First-principles data

| Crystal | Symmetry | Method | Result |
|---|---|---|---|
| FeMoSbO6 | P42nm, no. 102 | r²SCAN+U | elastic modulus c11 268 GPa; elastic modulus c12 165 GPa; elastic modulus c13 152 GPa; elastic modulus c33 368 GPa; elastic modulus c44 92.6 GPa; elastic modulus c66 182 GPa |
| SrPb2Br6·5H2O | C2/c, no. 15 | r2SCAN | elastic modulus c11 34.7 GPa; elastic modulus c12 13.2 GPa; elastic modulus c13 12.5 GPa; elastic modulus c22 35.2 GPa; elastic modulus c23 16.0 GPa; elastic modulus c33 47.8 GPa |
| Hf2NiP2 | P63/mmc | r2SCAN | elastic modulus c11 322 GPa; elastic modulus c12 133 GPa; elastic modulus c13 124 GPa; elastic modulus c33 221 GPa; elastic modulus c44 114 GPa |
| Ba(O2)2 | P21/c, no. 14 | r2SCAN | elastic modulus c11 71.1 GPa; elastic modulus c12 23.2 GPa; elastic modulus c13 17.1 GPa; elastic modulus c22 63.0 GPa; elastic modulus c23 23.6 GPa; elastic modulus c33 31.4 GPa |